First-principles data

ordered Hf₀.₂₅Zr₀.₇₅S₀.₇₅Se₁.₂₅ [Cm, #8], +3% [010]/[100] shear strain by rev-vdW-DF2 → calculated smallest direct gap 0.374 eV
C3H10BaNO9P3 [P-1] by r2SCAN+rVV10 → bulk modulus 40 GPa